Simulation summary

Formula & Method & Remark & Result \\
\hline
ZrSe$_2$/PtTe$_2$ bilayer & r2SCAN+rVV10 with HSE06 band edges & unreliable, as it has next to no gap & CBM of ZrSe$_2$ relative to PtTe$_2$ -0.739 eV \\
PbO/MoSeTe bilayer & r2SCAN+rVV10 with HSE06 band edges & - & CBM of PbO relative to MoSeTe 1.54 eV \\
MoSeS/MoSSe bilayer & r2SCAN+rVV10 with HSE06 band edges & - & CBM of MoSeS relative to MoSSe -0.677 eV \\
PtSSe/Mo$_{0.25}$W$_{0.75}$Te$_2$ bilayer & r2SCAN+rVV10 with HSE06 band edges & - & CBM of PtSSe relative to Mo$_{0.25}$W$_{0.75}$Te$_2$ -0.262 eV \\
Mo$_{0.5}$W$_{0.5}$Se$_2$/HfS$_2$ bilayer & r2SCAN+rVV10 with HSE06 band edges & - & CBM of Mo$_{0.5}$W$_{0.5}$Se$_2$ relative to HfS$_2$ 1.17 eV \\
MoSi$_2$N$_4$/Mo$_{0.5}$W$_{0.5}$S$_2$ bilayer & r2SCAN+rVV10 with HSE06 band edges & - & CBM of MoSi$_2$N$_4$ relative to Mo$_{0.5}$W$_{0.5}$S$_2$ 0.468 eV \\
SnS/HgI$_2$ bilayer & r2SCAN+rVV10 with HSE06 band edges & - & CBM of SnS relative to HgI$_2$ 0.868 eV \\
ZrSe2 on MoS2 & r2SCAN+rVV10 with HSE06 band edges & - & CBM of ZrSe$_2$ relative to MoS$_2$ -0.734 eV \\
SrFI/PtTeS bilayer & r2SCAN+rVV10 with HSE06 band edges & - & CBM of SrFI relative to PtTeS 3.42 eV \\
MoSSe/Mo$_{0.25}$W$_{0.75}$S$_2$ bilayer & r2SCAN+rVV10 with HSE06 band edges & - & CBM of MoSSe relative to Mo$_{0.25}$W$_{0.75}$S$_2$ 0.245 eV \\